Computed values

When H6Mg2Ru (Fm-3m, #225) is calculated with PBEsol, the unit-cell edge length a is 6.578 Å.